Simulation summary

Q: What does HSE06 give for C11H12ClN in P21?
A: The computed band-gap energy is 3.80 eV.

Task: estimate the PBEsol result for Fe2Ni5Pd5 in Pmmm, no. 47 (1 + 1 superlattice).
Answer: computed band-gap energy 0.00 eV